DFT results

Crystal; Space group; Case; experimental value; Theory; Remark; Static k value
C8H6CdCl2N4; Cmcm, No. 63; -; -; r²SCAN and r²SCAN+rVV10; has imaginary modes; 5
NaBa4Sb3O12; Im-3m, No. 229; -; static permittivity = 14.8 (cubic, at 1 MHz); HSE06; -; 27
Ca2ZrO4; Pbam, No. 55; -; -; r²SCAN; -; 19
ScAl2N3; I-4m2, No. 119; -; -; GGA-PBEsol; -; 10
Y2OH4; R-3m, No. 166; -; -; r²SCAN+D3(BJ); -; 19
MgZn5S2Se4; Cm, No. 8; -1.5% uniaxial strain along [001], other dimensions held; -; GGA-PBEsol; -; 9
CsPdAlF6; Pnma, No. 62; -; -; r²SCAN and HSE06; -; 7
Ba2Ga2O5; C2/m; -; -; GGA-PBEsol; -; 20